{"formula": "Na2TaNbO6", "sg": "P4/mmm", "xc": "GGA-PBEsol", "unit cell volume [Å³]": 122.7, "number of formula units Z": 1}